With r²SCAN, we obtain for MgZnO2 (Pna21) an isochoric heat capacity (50 K) of 10.0 J/(mol K), an isochoric heat capacity (100 K) of 28.4 J/(mol K), an isochoric heat capacity (200 K) of 58.8 J/(mol K), an isochoric heat capacity (298 K) of 76.0 J/(mol K), an isochoric heat capacity (600 K) of 92.8 J/(mol K) and an isochoric heat capacity (1000 K) of 97.2 J/(mol K).
Calculations on PdEu2Si3 (P6/mmm) with r²SCAN yield an isochoric heat capacity (50 K) of 46.8 J/(mol K), an isochoric heat capacity (100 K) of 90.6 J/(mol K), an isochoric heat capacity (200 K) of 125.4 J/(mol K), an isochoric heat capacity (298 K) of 137.4 J/(mol K), an isochoric heat capacity (600 K) of 146.4 J/(mol K) and an isochoric heat capacity (1000 K) of 148.2 J/(mol K).
Calculations on Ti2(PO4)3 (R-3c) with r²SCAN yield an isochoric heat capacity (50 K) of 42 J/(mol K), an isochoric heat capacity (100 K) of 114 J/(mol K), an isochoric heat capacity (200 K) of 221 J/(mol K), an isochoric heat capacity (298 K) of 282 J/(mol K), an isochoric heat capacity (600 K) of 369 J/(mol K) and an isochoric heat capacity (1000 K) of 401 J/(mol K).
Calculations on epsilon-InNi with r²SCAN yield an isochoric heat capacity (50 K) of 15.4 J/(mol K), an isochoric heat capacity (100 K) of 33.4 J/(mol K), an isochoric heat capacity (200 K) of 44.6 J/(mol K), an isochoric heat capacity (298 K) of 47.4 J/(mol K), an isochoric heat capacity (600 K) of 49.2 J/(mol K) and an isochoric heat capacity (1000 K) of 49.6 J/(mol K).
Calculations on RuK2Cs2O4 (C2/m) with r²SCAN yield an isochoric heat capacity (50 K) of 75.6 J/(mol K), an isochoric heat capacity (100 K) of 130.5 J/(mol K), an isochoric heat capacity (200 K) of 176.4 J/(mol K), an isochoric heat capacity (298 K) of 197.1 J/(mol K), an isochoric heat capacity (600 K) of 216.0 J/(mol K) and an isochoric heat capacity (1000 K) of 221.4 J/(mol K).
Calculations on CsH2PO2 (Pnma) with r²SCAN yield an isochoric heat capacity (50 K) of 46.8 J/(mol K), an isochoric heat capacity (100 K) of 65.4 J/(mol K), an isochoric heat capacity (200 K) of 77.4 J/(mol K), an isochoric heat capacity (298 K) of 88.2 J/(mol K), an isochoric heat capacity (600 K) of 114.6 J/(mol K) and an isochoric heat capacity (1000 K) of 131.4 J/(mol K).
With r²SCAN, we obtain for ScCrS3 (R-3) an isochoric heat capacity (50 K) of 16.0 J/(mol K), an isochoric heat capacity (100 K) of 55.0 J/(mol K), an isochoric heat capacity (200 K) of 97.0 J/(mol K), an isochoric heat capacity (298 K) of 111.0 J/(mol K), an isochoric heat capacity (600 K) of 121.0 J/(mol K) and an isochoric heat capacity (1000 K) of 123.5 J/(mol K).
With r2SCAN+U, we obtain for Fe12O13 (P1) an isochoric heat capacity (50 K) of 62 J/(mol K), an isochoric heat capacity (100 K) of 215 J/(mol K), an isochoric heat capacity (200 K) of 425 J/(mol K), an isochoric heat capacity (298 K) of 515 J/(mol K), an isochoric heat capacity (600 K) of 592 J/(mol K) and an isochoric heat capacity (1000 K) of 612 J/(mol K).
With r2SCAN+rVV10, we obtain for NiPS3 (C2/m) an isochoric heat capacity (50 K) of 0.45 k_B per atom, an isochoric heat capacity (100 K) of 1.30 k_B per atom, an isochoric heat capacity (200 K) of 2.19 k_B per atom, an isochoric heat capacity (298 K) of 2.55 k_B per atom, an isochoric heat capacity (600 K) of 2.86 k_B per atom and an isochoric heat capacity (1000 K) of 2.95 k_B per atom.
Calculations on HfIn3Sc3Se8 (R-3m) with r2SCAN+rVV10 yield an isochoric heat capacity (50 K) of 159 J/(mol K), an isochoric heat capacity (100 K) of 276 J/(mol K), an isochoric heat capacity (200 K) of 344 J/(mol K), an isochoric heat capacity (298 K) of 360 J/(mol K), an isochoric heat capacity (600 K) of 370 J/(mol K) and an isochoric heat capacity (1000 K) of 374 J/(mol K).
With r²SCAN, we obtain for weberite-type Na2Te2O7 an isochoric heat capacity (50 K) of 33 J/(mol K), an isochoric heat capacity (100 K) of 92 J/(mol K), an isochoric heat capacity (200 K) of 168 J/(mol K), an isochoric heat capacity (298 K) of 209 J/(mol K), an isochoric heat capacity (600 K) of 253 J/(mol K) and an isochoric heat capacity (1000 K) of 266 J/(mol K).
Calculations on Bi2O2Se (I4/mmm) with r²SCAN yield an isochoric heat capacity (50 K) of 46.5 J/(mol K), an isochoric heat capacity (100 K) of 73.5 J/(mol K), an isochoric heat capacity (200 K) of 101.0 J/(mol K), an isochoric heat capacity (298 K) of 112.0 J/(mol K), an isochoric heat capacity (600 K) of 121.5 J/(mol K) and an isochoric heat capacity (1000 K) of 123.5 J/(mol K).
Calculations on Sr2VO7P (Cm) with r²SCAN yield an isochoric heat capacity (50 K) of 46 J/(mol K), an isochoric heat capacity (100 K) of 100 J/(mol K), an isochoric heat capacity (200 K) of 163 J/(mol K), an isochoric heat capacity (298 K) of 197 J/(mol K), an isochoric heat capacity (600 K) of 245 J/(mol K) and an isochoric heat capacity (1000 K) of 263 J/(mol K).
Calculations on CsYbS2 (P63/mmc) with r2SCAN+rVV10 yield an isochoric heat capacity (50 K) of 37.6 J/(mol K), an isochoric heat capacity (100 K) of 68.0 J/(mol K), an isochoric heat capacity (200 K) of 89.2 J/(mol K), an isochoric heat capacity (298 K) of 94.8 J/(mol K), an isochoric heat capacity (600 K) of 98.4 J/(mol K) and an isochoric heat capacity (1000 K) of 99.2 J/(mol K).
With r2SCAN+U, we obtain for SrMnO3 (Pm-3m) an isochoric heat capacity (50 K) of 12.5 J/(mol K), an isochoric heat capacity (100 K) of 41.5 J/(mol K), an isochoric heat capacity (200 K) of 81.0 J/(mol K), an isochoric heat capacity (298 K) of 99.5 J/(mol K), an isochoric heat capacity (600 K) of 117.0 J/(mol K) and an isochoric heat capacity (1000 K) of 122.0 J/(mol K).
With r2SCAN+U, we obtain for NiGeO3 (R-3) an isochoric heat capacity (50 K) of 6.5 J/(mol K), an isochoric heat capacity (100 K) of 28.0 J/(mol K), an isochoric heat capacity (200 K) of 67.0 J/(mol K), an isochoric heat capacity (298 K) of 90.0 J/(mol K), an isochoric heat capacity (600 K) of 114.0 J/(mol K) and an isochoric heat capacity (1000 K) of 120.5 J/(mol K).